Calculated properties

a Pt/N-terminated diamond (110) Schottky contact was studied in r²SCAN with HSE06 band edges (remark: this method failed its lab check), where its E_c − E_F at the interface equals 2.02 eV and its E_F − E_v at the interface equals 3.28 eV.

C12H10CdCl2N2O6 [P21/c, No. 14] was studied in r²SCAN+rVV10, where its distance to the convex hull equals 245 meV/atom, its E_coh equals 4.91 eV atom⁻¹ and its crystal density equals 2.08 g/cc.